Co₃Fe₁₃ (P4/mmm) | PBEsol | magnetic moment: 35.84 μB per formula unit
Cr₂CaGe₂ (Fddd) | PBE | magnetic moment: 0.00 μB per formula unit